Calculations on intermetallic Ta6Mn5Co (Immm, orthorhombic) with r²SCAN yield an enthalpy of formation of -0.13 eV per atom. With r²SCAN, we obtain for Sc2CoAl4Si2 (scandium cobalt aluminum silicide) (I4/mmm, tetragonal) a reflectance dip wavelength of 470 nm and a reflectance R(λ_dip) of 44 %. With DFT-LDA, we obtain for La3Cu3Sb4 (lanthanum copper antimonide) (I-43d, cubic) (+1.5% biaxial strain in the (110) plane, other dimensions held) a calculated electronic band gap of 0.23 eV. Calculations on an ErGa3 contact on InP(001) with r²SCAN with HSE06 band edges (remark: this method failed its lab check; 4f levels left out) yield an electron barrier height of -0.17 eV and a hole barrier height of 1.50 eV. Calculations on intermetallic AlNb2W3 (P4/mmm, tetragonal) with HSE yield a bulk modulus B of 235 GPa. Calculations on Ta2O3Cl3 (Amm2, orthorhombic) (gap: G0W0, wavelength: 419, thickness: 500) with r²SCAN with independent particles and G0W0's gap yield an optical absorption coefficient α at 419 nm of 1.36 per μm, a photovoltaic efficiency limit for an absorber thickness of 500 nm of 3.6 % and an ε∞ (IPA) of 3.52. With r²SCAN shifted to the HSE06 gap+SOC, we obtain for Sc2PoS2 (Immm, orthorhombic) a calculated absorption onset relative to the band gap of 0.73 eV, a direct-transition absorption onset at α = 10 × 10⁴ cm⁻¹ of 1.75 eV, a direct-transition absorption coefficient α(589 nm) of 34 per μm and an ideal solar conversion efficiency of a 0.5 micron thick PV cell without phonon-assisted absorption of 13.3 %. With r²SCAN+rVV10 shifted to the HSE06 gap, we obtain for Cs2Sn2ICl5 (Amm2) a n(0) of 2.18, an ε_inf of 4.73, a n at 589 nm of 2.49, an optical birefringence (λ → ∞) of 0.399, a Δn at 589 nm of 0.619 and a direct-transition absorption onset at α = 1 × 10⁴ cm⁻¹ of 1.58 eV. Calculations on NiGdB5O10 (P21/c, monoclinic) with r²SCAN+U yield a calculated electronic band gap of 3.95 eV. With r²SCAN, against HSE06's band edges, we obtain for Co at the Pd position (Co_Pd) in Sm2MgPdO6 (samarium magnesium palladium oxide) (P21/c, monoclinic) (remark: 4f levels left out) a donor level below the CBM of 2.58 eV and an acceptor level position above Ev of 1.76 eV. Calculations on intermetallic YMgAu4Ga2 (R-3m, rhombohedral) with r²SCAN yield an energy width ΔE of the hyperbolic window of 0.00 eV and an average interband dielectric loss factor ε″ over the 800–2500 nm band of 53. With revTPSS, we obtain for NaInTe2 (sodium indium telluride) (I4/mcm, tetragonal) an enthalpy of formation of -0.62 eV per atom.